DFT results

Within HSE06+D3, BaCu2O4 [Fmmm] is found to have a total magnetic moment of 0.00 μB/formula unit.
Within HSE06 hybrid DFT, strontium lutetium copper sulfide (SrLuCuS3) [Cmcm, #63] is found to have a magnetic moment of 0.00 μB/formula unit.
Within r2SCAN meta-GGA, potassium copper sulfide (KCuS2) [P4/mbm, #127] is found to have a total spin moment of 0.00 μB/formula unit.
Within r2SCAN meta-GGA, barium protactinium vanadium oxide (Ba4Pa3VO12) [Im-3m, #229] is found to have a net magnetic moment of 4.0 μB per formula unit.